Simulation summary

1. trigonal Ba2Th3N4 (space group P-3m1, no. 164): DFT-r2SCAN width of the transparency window above the lowest plasmon 0.00 eV, width of the hyperbolic energy window 0.00 eV, CIELAB chroma C*_ab 31, L* colour parameter 53, CIELAB red–green component 27, b* 14
2. cubic CrAl10 (space group Fd-3m, no. 227): DFT-r2SCAN average spin moment per Cr atom including induced moments 1.19 μB
3. GeSe4 glass: DFT-r2SCAN (remark: a learned potential made the glass) static dielectric constant 7.441
4. monoclinic Y4PtSeS2 (space group P2/m, no. 10): DFT-r2SCAN Fermi-level DOS including spin-orbit effects 0.55 per eV per atom
5. La2Ti2O7 (space group C2/m), (110) surface, 17.3 Å film: HISS surface ionization potential (IP) 7.72 eV
6. tetragonal Mn3In4Cl10 (space group I4/mmm, no. 139): r2SCAN+U+rVV10 net magnetization 0.00 μB/atom
7. hexagonal HfZrAu2Ga2 (space group P-6m2, no. 187): DFT-r2SCAN ħω_p 2.47 eV, rms band velocity at the Fermi level 3.57 ×10⁵ m/s, figure of merit ρ_0λ 36.9 ×10⁻¹⁶ Ω m², ω_p,min 2.12 eV, highest plasma frequency ω_p in any direction 2.63 eV, ρ × λ (best axis) 33.8 ×10⁻¹⁶ Ω m²
8. hexagonal CuZn7 (space group P-6m2, no. 187): DFT-r2SCAN 3d-projected local density of states at the Fermi level per eV per copper atom 0.040, 3d-projected local density of states at the Fermi level per eV per zinc atom 0.003
9. cubic Sc2TcBe (space group Fm-3m, no. 225): DFT-r2SCAN ρ 4.96 g cm⁻³, decomposition energy (negative if stable) 112 meV per atom, cohesive energy per atom 4.66 eV per atom, D(E_F) 0.79 per eV per atom
10. tetragonal CuMg3SbF5 (space group P4/nbm, no. 125): r2SCAN+rVV10 net magnetization 0.00 μB/atom
11. tetragonal BaTa4O6 (space group P4/mmm, no. 123): DFT-PBEsol cell volume per atom 12.9 Å3/atom
12. rhombohedral MgHgS2 (space group R3m, no. 160): DFT-r2SCAN electronic contribution to the dielectric constant 5.82, ionic contribution to the dielectric constant 5.94, refractive index n 2.41, optical anisotropy Δn 0.108, optical reflectivity at photon energies below E_g 0.171, clamped-ion polarisability 14.3 Å³ per formula unit